DFT results

[rev-vdW-DF2] CdSiP2 (R3m, #160): cell volume V (hexagonal axes) = 265.3 Å³, number of atoms in the cell = 12, volume per atom = 22.11 Å³
[PET-MAD-S 1.6 (machine-learned potential)] Bi4TeSe3 (R-3m, #166): cell volume V (hexagonal axes) = 705.9 Å³, number of formula units Z = 3
[rVV10] C (Fmmm): cell volume V (8 atoms) = 72.02 Å³
[MACE-MPA-0 (machine-learned potential)] RuNiAl2 (P4/mmm): cell volume V (4 atoms) = 51.28 Å³
[DFT-PBEsol] HfZr3S8 (Cmmm, #65): cell volume V = 466.6 Å³, number of formula units Z = 2, volume per atom = 19.44 Å³
[DFT-PBEsol] chalcopyrite CuBS2: cell volume V (Z = 4) = 220.4 Å³
[DFT-r2SCAN] Zr3SnCN (P-3m1): cell volume V (Z = 2) = 190.8 Å³
[r2SCAN+SOC] ScAuAg (I4mm, #107): cell volume V = 109.9 Å³, number of formula units Z = 2, volume per atom = 18.31 Å³
[DFT-r2SCAN] HfTaC2 (R-3m, #166): cell volume V (hexagonal axes, Z = 3) = 140.6 Å³
[r2SCAN+U] K2Cu3Ge5O14 (P-1, #2): cell volume V (24 atoms) = 325.0 Å³, volume per atom = 13.54 Å³
[PBE0] Tm2CdS4 (Fd-3m): cell volume V = 1376 Å³, number of formula units Z = 8
[rev-vdW-DF2] CdSn3O4 (P4mm): cell volume V = 144.3 Å³, number of formula units Z = 1